Computed values

At the r²SCAN level, Au3In3Sr [Pmmn, orthorhombic] shows an isochoric heat capacity CV at T = 50 K of 105.0 J/(mol K), an isochoric heat capacity CV at T = 100 K of 149.8 J/(mol K), an isochoric heat capacity CV at T = 200 K of 168.0 J/(mol K), an isochoric heat capacity CV at T = 298 K of 171.5 J/(mol K), an isochoric heat capacity CV at T = 600 K of 173.6 J/(mol K) and an isochoric heat capacity CV at T = 1000 K of 174.3 J/(mol K). According to r2SCAN+rVV10, Ga2Mg2S5 [P-3m1, trigonal] has an isochoric heat capacity CV at T = 50 K of 38.7 J/(mol K), an isochoric heat capacity CV at T = 100 K of 102.6 J/(mol K), an isochoric heat capacity CV at T = 200 K of 174.6 J/(mol K), an isochoric heat capacity CV at T = 298 K of 198.9 J/(mol K), an isochoric heat capacity CV at T = 600 K of 217.8 J/(mol K) and an isochoric heat capacity CV at T = 1000 K of 222.3 J/(mol K). According to r2SCAN+U, Ca3Mn2O14Si4 [C2/c, monoclinic] has an isochoric heat capacity CV at T = 50 K of 46 J/(mol K), an isochoric heat capacity CV at T = 100 K of 150 J/(mol K), an isochoric heat capacity CV at T = 200 K of 301 J/(mol K), an isochoric heat capacity CV at T = 298 K of 391 J/(mol K), an isochoric heat capacity CV at T = 600 K of 506 J/(mol K) and an isochoric heat capacity CV at T = 1000 K of 547 J/(mol K). According to r²SCAN, avogadrite (KBF4) [Pnma] has an isochoric heat capacity CV at T = 50 K of 39.6 J/(mol K), an isochoric heat capacity CV at T = 100 K of 65.4 J/(mol K), an isochoric heat capacity CV at T = 200 K of 91.2 J/(mol K), an isochoric heat capacity CV at T = 298 K of 108.0 J/(mol K), an isochoric heat capacity CV at T = 600 K of 133.2 J/(mol K) and an isochoric heat capacity CV at T = 1000 K of 142.8 J/(mol K). In experiments on it, the heat capacity is 112.1 J/(mol K) (orthorhombic, 298 K). According to r²SCAN, CuPt-ordered InGaP2 [R3m] has an isochoric heat capacity CV at T = 50 K of 24.0 J/(mol K), an isochoric heat capacity CV at T = 100 K of 49.2 J/(mol K), an isochoric heat capacity CV at T = 200 K of 78.0 J/(mol K), an isochoric heat capacity CV at T = 298 K of 88.8 J/(mol K), an isochoric heat capacity CV at T = 600 K of 96.8 J/(mol K) and an isochoric heat capacity CV at T = 1000 K of 98.8 J/(mol K). At the r²SCAN level, Be2CuGaSe4 [I-42m, tetragonal] shows an isochoric heat capacity CV at T = 50 K of 46.4 J/(mol K), an isochoric heat capacity CV at T = 100 K of 101.6 J/(mol K), an isochoric heat capacity CV at T = 200 K of 154.4 J/(mol K), an isochoric heat capacity CV at T = 298 K of 175.2 J/(mol K), an isochoric heat capacity CV at T = 600 K of 192.8 J/(mol K) and an isochoric heat capacity CV at T = 1000 K of 196.8 J/(mol K). According to r²SCAN, B4Rh4Sm [P42/nmc, tetragonal] has an isochoric heat capacity CV at T = 50 K of 41.4 J/(mol K), an isochoric heat capacity CV at T = 100 K of 95.4 J/(mol K), an isochoric heat capacity CV at T = 200 K of 157.5 J/(mol K), an isochoric heat capacity CV at T = 298 K of 186.3 J/(mol K), an isochoric heat capacity CV at T = 600 K of 213.3 J/(mol K) and an isochoric heat capacity CV at T = 1000 K of 220.5 J/(mol K). According to r²SCAN, Ho2O2Se [P-3m1, trigonal] has an isochoric heat capacity CV at T = 50 K of 26.0 J/(mol K), an isochoric heat capacity CV at T = 100 K of 59.0 J/(mol K), an isochoric heat capacity CV at T = 200 K of 93.0 J/(mol K), an isochoric heat capacity CV at T = 298 K of 107.5 J/(mol K), an isochoric heat capacity CV at T = 600 K of 120.0 J/(mol K) and an isochoric heat capacity CV at T = 1000 K of 123.0 J/(mol K). At the r²SCAN level, KNbNd2O6 [C2/m, monoclinic] shows an isochoric heat capacity CV at T = 50 K of 37 J/(mol K), an isochoric heat capacity CV at T = 100 K of 95 J/(mol K), an isochoric heat capacity CV at T = 200 K of 166 J/(mol K), an isochoric heat capacity CV at T = 298 K of 201 J/(mol K), an isochoric heat capacity CV at T = 600 K of 234 J/(mol K) and an isochoric heat capacity CV at T = 1000 K of 244 J/(mol K). At the r²SCAN level, ordered Mg0.125Zn0.875O [P3m1, trigonal] shows an isochoric heat capacity CV at T = 50 K of 7.2 J/(mol K), an isochoric heat capacity CV at T = 100 K of 17.2 J/(mol K), an isochoric heat capacity CV at T = 200 K of 31.6 J/(mol K), an isochoric heat capacity CV at T = 298 K of 39.4 J/(mol K), an isochoric heat capacity CV at T = 600 K of 46.8 J/(mol K) and an isochoric heat capacity CV at T = 1000 K of 48.8 J/(mol K). According to r²SCAN, F3NaZn [Pnma, orthorhombic] has an isochoric heat capacity CV at T = 50 K of 21.0 J/(mol K), an isochoric heat capacity CV at T = 100 K of 58.5 J/(mol K), an isochoric heat capacity CV at T = 200 K of 96.5 J/(mol K), an isochoric heat capacity CV at T = 298 K of 110.0 J/(mol K), an isochoric heat capacity CV at T = 600 K of 120.5 J/(mol K) and an isochoric heat capacity CV at T = 1000 K of 123.5 J/(mol K). According to r²SCAN, Cr2GaNaO8 [C2/m, monoclinic] has an isochoric heat capacity CV at T = 50 K of 38 J/(mol K), an isochoric heat capacity CV at T = 100 K of 98 J/(mol K), an isochoric heat capacity CV at T = 200 K of 175 J/(mol K), an isochoric heat capacity CV at T = 298 K of 216 J/(mol K), an isochoric heat capacity CV at T = 600 K of 269 J/(mol K) and an isochoric heat capacity CV at T = 1000 K of 287 J/(mol K). At the r2SCAN+rVV10 level, K2MgS6Sn2 [C2/m, monoclinic] shows an isochoric heat capacity CV at T = 50 K of 64 J/(mol K), an isochoric heat capacity CV at T = 100 K of 152 J/(mol K), an isochoric heat capacity CV at T = 200 K of 229 J/(mol K), an isochoric heat capacity CV at T = 298 K of 252 J/(mol K), an isochoric heat capacity CV at T = 600 K of 268 J/(mol K) and an isochoric heat capacity CV at T = 1000 K of 272 J/(mol K). At the r2SCAN+U level, Bi2Fe4O9 [Pbam, orthorhombic] shows an isochoric heat capacity CV at T = 50 K of 57 J/(mol K), an isochoric heat capacity CV at T = 100 K of 132 J/(mol K), an isochoric heat capacity CV at T = 200 K of 240 J/(mol K), an isochoric heat capacity CV at T = 298 K of 294 J/(mol K), an isochoric heat capacity CV at T = 600 K of 350 J/(mol K) and an isochoric heat capacity CV at T = 1000 K of 364 J/(mol K). At the r²SCAN level, Al2CTe [I-42d, tetragonal] shows an isochoric heat capacity CV at T = 50 K of 14.8 J/(mol K), an isochoric heat capacity CV at T = 100 K of 37.2 J/(mol K), an isochoric heat capacity CV at T = 200 K of 64.8 J/(mol K), an isochoric heat capacity CV at T = 298 K of 78.4 J/(mol K), an isochoric heat capacity CV at T = 600 K of 93.2 J/(mol K) and an isochoric heat capacity CV at T = 1000 K of 97.2 J/(mol K). At the r2SCAN+rVV10 level, t-BaF4Sn shows an isochoric heat capacity CV at T = 50 K of 42.6 J/(mol K), an isochoric heat capacity CV at T = 100 K of 85.2 J/(mol K), an isochoric heat capacity CV at T = 200 K of 123.6 J/(mol K), an isochoric heat capacity CV at T = 298 K of 136.2 J/(mol K), an isochoric heat capacity CV at T = 600 K of 146.4 J/(mol K) and an isochoric heat capacity CV at T = 1000 K of 148.2 J/(mol K).